At the DFT (r2SCAN) level, BaCa2F6 (No. 71) shows a volume of the unit cell (18 atoms) of 277.9 Å³.
At the r2SCAN+SOC level, Y2SiTe (No. 123) shows a volume of the conventional unit cell (Z = 1) of 109.0 Å³ and a volume per atom of 27.24 Å³.
According to PBE+D3(BJ), LiAsBr4 (C2/m) has a volume of the unit cell of 314.8 Å³ and a number of atoms in the cell of 12.
According to mBEEF, MgBe2ZnSe3S (No. 8) has a unit cell volume of 317.3 Å³ and a number of atoms in the cell of 16.
According to mBEEF, NaLaSeS (C2/m) has a cell volume (Z = 4) of 428.9 Å³.
At the hybrid DFT (HSE06) level, GaGeNbO6 (No. 113) shows a conventional cell volume (18 atoms) of 185.2 Å³.
According to PET-OMAD-S (machine-learned potential), BaIrGe3 (Fmm2) has a unit cell volume of 415.8 Å³, a number of formula units Z of 4 and a volume per atom of 20.79 Å³.
At the DFT (LDA) level, Hf2NbMo3 (No. 166) shows a unit cell volume (hexagonal axes, 18 atoms) of 315.6 Å³ and a volume per atom of 17.54 Å³.
According to r2SCAN+rVV10, NaC5AsO (No. 160) has a unit cell volume (hexagonal axes) of 439.0 Å³ and a number of atoms in the cell of 24.
At the DFT (r2SCAN) level, CaMgRhIn3 (No. 51) shows a volume of the conventional unit cell of 267.6 Å³, a number of atoms in the cell of 12 and a volume per atom of 22.30 Å³.
At the DFT (PBEsol) level, Co6Pd2Sn3Sb (No. 25) shows a cell volume of 188.5 Å³ and a number of atoms in the cell of 12.
At the MACE-MPA-0 (machine-learned potential) level, Pb3ZrTi2O9 (Pmm2) (remark: doubtful: it relaxed to a cell whose proportions differ from the given one's by over 8%) shows a cell volume V (Z = 1) of 222.0 Å³.
At the DFT (r2SCAN) level, MgScCuZn (No. 216) shows a conventional cell volume of 267.6 Å³ and a number of atoms in the cell of 16.
According to DFT (r2SCAN), Mn2FeCo3AlSi (No. 25) has a unit-cell volume of 90.88 Å³ and a number of formula units Z of 1.
At the optB88-vdW level, BiSbO2Te2 (Cmmm) shows a volume of the conventional unit cell (12 atoms) of 305.8 Å³.
At the DFT (PBEsol) level, In2AlAs2Sb (No. 164) shows a unit cell volume of 135.9 Å³ and a number of formula units Z of 1.